Calculated properties

Within DFT (PBEsol), alpha-quartz SiO2 (P3121) is found to have a lowest optical phonon frequency at Γ (imaginary shown as negative) of 121.5 cm-1, an average κ_L at 300 K of 5.117 W m-1 K-1, a phonon thermal conductivity κ_ph in the plane normal to c at 300 K of 4.053 W m-1 K-1, a κ_L,c(300 K) of 7.244 W m-1 K-1 and an average lattice thermal conductivity of the isotopically pure crystal at 300 K of 5.127 W m-1 K-1. Experimentally, it has a thermal conductivity of 7.6 W/(m K) (low-quartz, 298 K, average over crystal directions), a thermal conductivity of 6.8 W/(m K) (α-quartz, single crystal, in the basal plane, 273 K) and a thermal conductivity of 10.7 W/(m K) (α-quartz, single crystal, along c, 323 K).

Within DFT (PBEsol), β-NaN3 is found to have a lowest optical phonon frequency at Γ (imaginary shown as negative) of 126.7 cm-1, a direction-averaged optical dielectric constant of 2.347, a polarization-averaged long-wavelength refractive index of 1.532 and a signed birefringence (n_ε − n_ω) of 0.429. Experimentally, it has an electronic permittivity of 2.2, a refractive index of 1.38 (in the basal plane) and a size of the birefringence of 0.36 (at 589 nm).

Hg3Bi2 (Pn-3m, cubic) was studied in SevenNet-0 (machine-learned potential), where its lowest optical phonon frequency at Γ (imaginary shown as negative) equals -44.36 cm-1.

Within MACE-MPA-0 (machine-learned potential), WGeC2 (P-4m2, tetragonal) is found to have a lowest optical phonon frequency at Γ (imaginary shown as negative) of 124.0 cm-1.

HfTaC2 (P4/nmm, tetragonal) was studied in DFT (PBEsol), where its lowest optical phonon frequency at Γ (imaginary shown as negative) equals 112.7 cm-1, its ρ_ph(300 K) in the ab plane equals 23.71 μΩ·cm, its 300 K lattice-scattering resistivity along c equals 23.70 μΩ·cm, its electron-phonon coupling strength λ equals 0.584 and its electronic mean free path ℓ at 300 K equals 5.796 nm.

Within MACE-MPA-0 (machine-learned potential), B2 AuZn (Pm-3m, cubic) (+1% uniaxial strain along [111], other dimensions held) is found to have a lowest optical phonon frequency at Γ (imaginary shown as negative) of 115.0 cm-1.

Within DFT (PBEsol), CaCN2 (R-3m, rhombohedral) is found to have a lowest optical phonon frequency at Γ (imaginary shown as negative) of 249.5 cm-1, an average κ_L at 300 K of 15.58 W m-1 K-1, a phonon thermal conductivity κ_ph in the plane normal to c at 300 K of 15.67 W m-1 K-1, a κ_L,c(300 K) of 15.40 W m-1 K-1 and an average lattice thermal conductivity of the isotopically pure crystal at 300 K of 15.79 W m-1 K-1.

Within r2SCAN meta-GGA, RuNi (R-3m, rhombohedral) is found to have a lowest optical phonon frequency at Γ (imaginary shown as negative) of 139.6 cm-1.

Within DFT (PBEsol), gamma-TiAl (P4/mmm) (+3% biaxial strain in the (001) plane) is found to have a lowest optical phonon frequency at Γ (imaginary shown as negative) of 275.9 cm-1, a ρ_ph(300 K) in the ab plane of 17.44 μΩ·cm, a 300 K lattice-scattering resistivity along c of 26.86 μΩ·cm, an electron-phonon coupling strength λ of 0.407 and an electronic mean free path ℓ at 300 K of 5.037 nm. In the lab, unstrained TiAl (phase not stated) shows a resistivity of 48.5 μΩ cm (fused sample).

Within PET-MAD-S 1.6 (machine-learned potential), fluorite-type LuH2 (Fm-3m, cubic) (+2.25% biaxial strain in the (001) plane) is found to have a lowest optical phonon frequency at Γ (imaginary shown as negative) of 1003 cm-1.

Cu2RhPt (I4/mmm, tetragonal) was studied in SevenNet-l3i5 (machine-learned potential) (remark: doubtful: it relaxed to a cell whose proportions differ from the given one's by over 8%), where its lowest optical phonon frequency at Γ (imaginary shown as negative) equals 105.8 cm-1.

Within PET-OMat-S (machine-learned potential), ScInN2 (R-3m, rhombohedral) is found to have a lowest optical phonon frequency at Γ (imaginary shown as negative) of 131.5 cm-1, an average κ_L at 300 K of 9.852 W m-1 K-1, a phonon thermal conductivity κ_ph in the plane normal to c at 300 K of 10.93 W m-1 K-1, a κ_L,c(300 K) of 7.694 W m-1 K-1 and an average lattice thermal conductivity of the isotopically pure crystal at 300 K of 9.859 W m-1 K-1.

LuPdSb (F-43m, cubic) (on the lattice of LuNiSb) was studied in DFT-LDA, where its lowest optical phonon frequency at Γ (imaginary shown as negative) equals 182.8 cm-1.

Within DFT-LDA, Pd2ZrSi2 (I4/mmm, tetragonal) is found to have a lowest optical phonon frequency at Γ (imaginary shown as negative) of 74.99 cm-1.

Al3P2Sb (I-4m2, tetragonal) was studied in DFT (PBEsol), where its lowest optical phonon frequency at Γ (imaginary shown as negative) equals 77.34 cm-1.

AuCu3-type ScIn3 (on the lattice of YIn3) was studied in PET-OMAD-S (machine-learned potential), where its lowest optical phonon frequency at Γ (imaginary shown as negative) equals 76.91 cm-1.

LiLaMo2O8 (I-4, tetragonal) was studied in DFT (PBE), where its lowest optical phonon frequency at Γ (imaginary shown as negative) equals -147.0 cm-1.

AlB2-type MoB2 (at 10 GPa) was studied in DFT-LDA, where its lowest optical phonon frequency at Γ (imaginary shown as negative) equals 318.2 cm-1.

Within DFT (PBEsol), PbSb2O6 (P-31m, trigonal) (at 3 GPa) is found to have a lowest optical phonon frequency at Γ (imaginary shown as negative) of 87.48 cm-1, an average κ_L at 300 K of 7.015 W m-1 K-1, a phonon thermal conductivity κ_ph in the plane normal to c at 300 K of 8.437 W m-1 K-1, a κ_L,c(300 K) of 4.171 W m-1 K-1 and an average lattice thermal conductivity of the isotopically pure crystal at 300 K of 7.045 W m-1 K-1.

Within PET-OMat-S (machine-learned potential), HfVS4 (Pc, monoclinic) is found to have a lowest optical phonon frequency at Γ (imaginary shown as negative) of 81.25 cm-1.

Al2PAs (R3m, rhombohedral) (+1% biaxial strain in the (0001) plane) was studied in DFT (PBEsol), where its lowest optical phonon frequency at Γ (imaginary shown as negative) equals 86.34 cm-1 and its direction-averaged optical dielectric constant equals 8.963.

zinc-blende InP (+2% uniaxial strain along [111], other dimensions held) was studied in DFT (PBEsol), where its lowest optical phonon frequency at Γ (imaginary shown as negative) equals 284.5 cm-1.

Within DFT (PBEsol), rhombohedral Al4C3 (R-3m) (-0.8% biaxial strain in the (0001) plane) is found to have a lowest optical phonon frequency at Γ (imaginary shown as negative) of 166.6 cm-1, an average κ_L at 300 K of 28.29 W m-1 K-1, a phonon thermal conductivity κ_ph in the plane normal to c at 300 K of 30.09 W m-1 K-1, a κ_L,c(300 K) of 24.69 W m-1 K-1 and an average lattice thermal conductivity of the isotopically pure crystal at 300 K of 28.35 W m-1 K-1.

Within CHGNet 0.3.0+D3(BJ) (machine-learned potential), a free-standing 2D crystal of Al2TeSe is found to have a lowest optical phonon frequency at Γ (imaginary shown as negative) of 22.81 cm-1.